AlB2-type HfB2 [P6/mmm], at 2.5 GPa
functional: PBEsol
entropy at 298.15 K: 41.19 J/(mol K)
measured: HfB2 (P6/mmm) at ambient pressure: standard entropy = 10.2 cal/(mol K) (298 K)

NiAs-type VP [P63/mmc]
functional: PBEsol
entropy at 298.15 K: 38.90 J/(mol K)

YGaN2 [P3m1]
functional: PET-OMAD-S (machine-learned potential)
entropy at 298.15 K: 86.72 J/(mol K)

4H-Ag
functional: PBEsol
entropy at 298.15 K: 41.37 J/(mol K)
measured: Ag (native silver, Fm-3m): standard entropy = 42.55 J/(mol K) (298 K)

AlBP2 [P-4m2]
functional: PBEsol
entropy at 298.15 K: 65.40 J/(mol K)

Be [P6_3/mmc]
functional: PBE
entropy at 298.15 K: 8.869 J/(mol K)
measured: standard entropy = 9.5 J/(mol K) (298.15 K)

AgCuAl2 [P-6m2]
functional: PBEsol
entropy at 298.15 K: 133.40 J/(mol K)

BaGaSnH [P3m1]
functional: PET-OMAD-S (machine-learned potential)
entropy at 298.15 K: 135.92 J/(mol K)

ScAlN2 [P4/mmm]
functional: PET-OMAD-S (machine-learned potential)
entropy at 298.15 K: 62.76 J/(mol K)

RbLaO2 [R-3m]
functional: PET-OMAD-S (machine-learned potential)
entropy at 298.15 K: 128.76 J/(mol K)

CaCd2As2 [P-3m1]
functional: PET-OMAD-S (machine-learned potential)
entropy at 298.15 K: 201.45 J/(mol K)

Zn2STe [P3m1]
functional: PET-OMAD-S (machine-learned potential)
entropy at 298.15 K: 144.28 J/(mol K)

Y2ScGaN4 [R-3m]
functional: PET-OMAD-S (machine-learned potential)
entropy at 298.15 K: 164.08 J/(mol K)

Hf2CN [P4/mmm]
functional: PBEsol
entropy at 298.15 K: 81.60 J/(mol K)

Ga3Ni2 [P-3m1]
functional: PET-OMAD-S (machine-learned potential)
entropy at 298.15 K: 164.00 J/(mol K)

SnSi3 [P3m1]
functional: PET-OMAD-S (machine-learned potential)
entropy at 298.15 K: 106.80 J/(mol K)